First-principles data

Compound & Symmetry & Case & Functional & Result \\
\hline
Ti₅NbIr₂ & P4̄m2, no. 115 & 193Ir Mössbauer spectroscopy & r2SCAN & chemical isomer shift of Ir relative to iridium metal 1.97 mm/s \\
FePt₂Zn & I4/mmm, no. 139 & - & r2SCAN & electron occupation of the 3d subshell per iron atom 6.5; iron 3d band centre (filled states only, Fermi level at zero) -4.10 eV; electron occupation of the 5d subshell per platinum atom 9.2; platinum 5d band centre (filled states only, Fermi level at zero) -3.91 eV; electron occupation of the 3d subshell per zinc atom 10; zinc 3d band centre (filled states only, Fermi level at zero) -7.67 eV \\